1. In0.0625Al0.25Ga0.6875N/GaN on GaN(0001): HSE06 + spin-orbit coupling electron barrier from the first layer into the second -0.107 eV, calculated first layer's gap 3.473 eV, calculated second layer's gap 3.223 eV